- α-gallium(II) telluride: r²SCAN+rVV10 unit cell volume (24 atoms) 730.8 Å³
- Rb2CsKAg4S4 in C2/m: r²SCAN unit cell volume 654.8 Å³, number of formula units Z 2
- Bi4Sb2S3 in P-3m1: rVV10 cell volume (9 atoms) 267.0 Å³
- tin(IV) nitride in I-43d: GGA-PBE volume of the conventional unit cell (Z = 4) 425.2 Å³